According to r²SCAN, rhombohedral Li3Ti3Ta5Ir8Si8 (R3m) has a density of 11.27 g/cm³ and an energy above competing phases of 29 meV/atom.

At the GGA-PBEsol level, FePtNiSi3 (Pmm2) shows a density of 8.094 g/cm³, a mean distance to the nearest neighbour of 2.326 Å, a lattice constant a of 3.773 Å, a lattice constant b of 3.803 Å, a lattice constant c of 5.631 Å and a mean distance from the Fe site to its 8 nearest neighbours of 2.352 Å.

Measurements on NiAsS (P213) find a density of 5.964 g/cm³ (gersdorffite, 299 K, X-ray diffraction). At the r²SCAN level, gersdorffite (NiAsS) (P213) shows a density of 6.02 g/cm³.

At the r²SCAN level, trigonal MgBeZn2S4 (P3m1) shows a density of 3.184 g/cm³, a mean distance to the nearest neighbour of 2.265 Å, a lattice constant a of 3.761 Å, a lattice constant c of 12.45 Å and a mean distance from the S site to its 4 nearest neighbours of 2.315 Å.

According to r²SCAN, orthorhombic Ta6W (Cmmm) has a density of 16.45 g/cm³, an energy above competing phases of 106 meV/atom, a cohesive energy of 7.89 eV/atom and a states at Fermi level of 0.76 per eV per atom.

At the r²SCAN level, monoclinic Sc2HfSi (C2/m) shows a density of 5.81 g/cm³, an energy above competing phases of 98 meV/atom, a cohesive energy of 5.24 eV/atom and a states at Fermi level of 0.69 per eV per atom.

According to r²SCAN+rVV10, a-(SiO2)0.68(MgO)0.32 (remark: a learned potential made the glass) has a density of 2.53 g/cm³.

At the r²SCAN level, cubic Li3OF (Pm-3m) shows a density of 2.16 g/cm³, an energy above competing phases of 415 meV/atom and a cohesive energy of 3.73 eV/atom.